Calculated properties

HSE06 hybrid DFT predicts that B on Si's site next to interstitial O in β-Si3N4 (space group P63/m) (remark: the host may rearrange around B_Si–O_i(-3); B_Si–O_i can rearrange into a lower defect; the host may rearrange around O_i(-2)) has a pair binding energy (energy released on pairing) for B_{Si}^- + O_{i}^2- -> (B_{Si}–O_{i})^3- of -0.51 eV.

HSE06 hybrid DFT predicts that C on N's site next to Sn on Ga's site in wurtzite GaN (space group P63mc) has a pair binding energy (energy released on pairing) for Fermi energy at mid-gap of 0.86 eV, a pair binding energy (energy released on pairing) for Fermi energy at the conduction band edge of 0.86 eV and a pair binding energy (energy released on pairing) for neutral pair from neutral constituents of 3.27 eV.

PBE0 gives Sc on Hf's site next to a vacancy of O in monoclinic HfO2 (space group P21/c) a pair binding energy (energy released on pairing) for Sc_{Hf}^0 + V_{O}^2+ -> (Sc_{Hf}–V_{O})^2+ of 0.59 eV, a pair binding energy (energy released on pairing) for Sc_{Hf}^- + V_{O}^2+ -> (Sc_{Hf}–V_{O})^+ of 0.91 eV, a pair binding energy (energy released on pairing) for Sc_{Hf}^- + V_{O}^+ -> (Sc_{Hf}–V_{O})^0 of 0.50 eV, a pair binding energy (energy released on pairing) for Sc_{Hf}^- + V_{O}^0 -> (Sc_{Hf}–V_{O})^- of 0.00 eV and a pair binding energy (energy released on pairing) for Sc_{Hf}^- + V_{O}^- -> (Sc_{Hf}–V_{O})^2- of -0.25 eV.

HSE06 hybrid DFT predicts that the Sc–Ti complex (Sc_{Hf}–Ti_{Hf}) in ordered Hf0.5Zr0.5O2 (space group No. 7) (ordered arrangement of the alloy atoms) (remark: the host may rearrange around Sc_Hf–Ti_Hf(+1)) has a pair binding energy (energy released on pairing) for Sc_{Hf}^0 + Ti_{Hf}^+ -> (Sc_{Hf}–Ti_{Hf})^+ of 0.09 eV.